1. half-Heusler TiPdGe: PET-OMat-S (machine-learned potential) unit cell volume 211.6 Å³, number of atoms in the cell 12